Formula & Functional & Result \\
\hline
CH3|Si2|H with 11.5×10¹² holes per cm² & VASP (PBE, rigid bands) & Stark shift of the gap -1 meV; gate voltage -0.240 V; capacitance-equivalent thickness 1.68 nm \\
Br|Si2|H at +2% strain with 25×10¹² electrons per cm² & Quantum ESPRESSO (PBE, charged gate) & Stark shift of the gap 32 meV \\
H|Si2Ge2|Cl at +1% strain with 12.5×10¹² holes per cm² & VASP (PBE, rigid bands) & Stark shift of the gap -144 meV \\